First-principles data

In the lab, GdN (Fm-3m) shows a formation enthalpy of -331 kJ/mol (rock salt). At the B3LYP level, rock-salt gadolinium nitride shows a formation energy of -1.67 eV/atom.

According to r2SCAN+rVV10 with HSE06 band edges, Cmcm ZrSi2(010) on P41212 SiO2(001) (remark: this method failed a lab check: a barrier's change between two metals on one substrate) has an electron barrier of 3.10 eV and a hole barrier of 4.45 eV.

At the r2SCAN level, U3N5 (P21/c) shows a largest atomic moment of 1.08 μB, a magnetisation of 0.31 T, a size of the spin polarisation at Fermi level of 100 % and a lead of parallel spins over the best other order of 9 meV per magnetic atom.

According to HISS, the (010) surface of SrHN (Cmcm) (12.6 Å film) has a calculated band gap of 2.15 eV.